Crystal	Space group	System	Functional	Result
PbO	Pmn21	sheet, 4 layers	PBE+D3(BJ)	cleaving energy 0.42 J/m²
Ga2ZrBr6	P-3	-	r2SCAN+rVV10	theoretical lowest direct bandgap 2.31 eV
magnesium carbodiimide	P6_3/mmc, no. 194	-	r2SCAN meta-GGA	crystal density 2.46 g/cm3; energy relative to the most stable decomposition products -316 meV per atom; cohesive energy per atom 5.48 eV/atom
ilmenite-type MnCoO3	-	-	SevenNet-0 (machine-learned potential)	elastic tensor component C44 39.56 GPa; VRH Poisson's ratio 0.339; polycrystalline longitudinal sound velocity 6.032 km s⁻¹; vt (polycrystal) 2.974 km s⁻¹; Debye temperature derived from elastic moduli 460.9 K